First-principles data

The (011) surface of sodium vanadium hydride (Na3VH6) (P21/c) was studied in r²SCAN+rVV10 (remark: perhaps lowered by a distortion), where its surface energy equals 0.5 J/m².
The (100) surface of Pd8Cu2In intermetallic (C2/m) (13.2 Å film) was studied in HSE (remark: doubtful: it includes the strain energy of another functional's geometry), where its surface energy equals 1.5 J/m².
The (010) surface of silver indium hafnium sulfide (AgInHfS3) (Cmcm) (22.5 Å film) was studied in r²SCAN (remark: doubtful: it includes the strain energy of another functional's geometry), where its surface energy equals 0.4 J/m².
the C16H36Ag2N4O5 (10-1) surface (C2) (outermost layer H (out of 3 H), subsurface H (out of CH3O), C, CH2O (out of CH3O), 2 H, 2 H (out of 3 H) and O) was studied in r²SCAN+rVV10, where its surface energy equals 0.1 J/m².
The (111) surface of L12 HfPt3 (Pm-3m) was studied in r²SCAN, where its surface energy equals 1.9 J/m².
Within N12, the (100) surface of Tl2HgGeTe4 (I-42m) (8.3 Å film) (remark: doubtful: it includes the strain energy of another functional's geometry) is found to have a surface energy of 0.1 J/m².
Within r²SCAN+rVV10, the SiClF3 (100) surface (Cmc21) is found to have a surface energy of 0.1 J/m².
The (114) surface of ZnSi3C2N2 (P-4m2) was studied in r²SCAN, where its surface energy equals 2.6 J/m².
The (110) surface of zirconium titanium molybdenum nitride (Zr3TiMo2N6) (C2/m) (8.9 Å film) was studied in HSE03 (remark: doubtful: it includes the strain energy of another functional's geometry), where its surface energy equals 1.4 J/m².
Within r²SCAN+rVV10, the alpha-quartz BeF2 (11-21) surface is found to have a surface energy of 1.0 J/m².
The (100) surface of tin telluride (SnTe5) (P2/m) was studied in r²SCAN+rVV10, where its surface energy equals 0.3 J/m².
Within DFT-LDA, the MgZn4S4Te (11-20) surface (R3m) (7.9 Å film) (remark: doubtful: it includes the strain energy of another functional's geometry) is found to have a surface energy of 0.5 J/m².
Within r²SCAN+rVV10, the ordered SbTe0.5Se2.5 (130) surface (Cmcm) is found to have a surface energy of 0.2 J/m².
Within r²SCAN, the (10-14) surface of NaSc2AsS2 (R3m) is found to have a surface energy of 0.7 J/m².
The (110) surface of B20 PtAl (P213) (ending in Al over PtAl) was studied in r²SCAN, where its surface energy equals 1.9 J/m².
Within r²SCAN, the antiperovskite Sc3InC (111) surface (Pm-3m) (outermost layer a half layer of C, subsurface Sc3In) is found to have a surface energy of 2.1 J/m².
Within r²SCAN, the (40-3) surface of tantalum molybdenum oxide (Ta12MoO33) (C2) (remark: may be polar) is found to have a surface energy of 1.3 J/m².
The (11-20) surface of BaMgAsH (P3m1) (4.5 Å film) was studied in HISS (remark: doubtful: it includes the strain energy of another functional's geometry), where its surface energy equals 0.7 J/m².
Within r²SCAN+U, the (100) surface of barium iron fluoride (BaFeF4) (Cmc21) (outermost layer BaFeF4, subsurface BaFeF4) is found to have a surface energy of 0.6 J/m².
Within r²SCAN, the (110) surface of Y5Si3N9 (Cmce) is found to have a surface energy of 1.6 J/m².
The (110) surface of Hf2MoPd (Fm-3m) (11.5 Å film) was studied in PET-MAD-S 1.6 (machine-learned potential), where its surface energy equals 2.4 J/m².
Within r²SCAN+rVV10, the CsBiGeS4 (100) surface (P21/c) (outermost layer BiS2, subsurface S) is found to have a surface energy of 0.3 J/m².
Within r²SCAN+rVV10, the C6O3N6 (11-2) surface (P21) is found to have a surface energy of 0.2 J/m².
The (001) surface of iron silicide (Fe8Si) (C2/m) was studied in r²SCAN, where its surface energy equals 2.6 J/m².